{"compound": "zinc blende AgI", "experimental value": "density 5.68 g/cm³ (miersite, zincblende); AgI (phase not stated): cohesive energy 109 kcal/mol (four-coordinate structure)", "method": "PBE", "mass density [g cm⁻³]": 5.36, "energy relative to competing phases [meV/atom]": -74, "atomization energy per atom [eV/atom]": 2.19}
{"compound": "Sr2Ga2B2O5(BO3)2", "space_group": "C2", "method": "r2SCAN", "atomic volume [Å^3/atom]": 10.7}
{"compound": "chalcopyrite CdSnP2", "space_group": "I-42d", "experimental value": "band gap 1.2 eV", "method": "HSE06", "computed minimum direct band gap [eV]": 1.15}
{"compound": "Na2TeO3", "space_group": "Cc", "method": "r2SCAN", "net spin moment [Bohr magnetons per atom]": 0.00}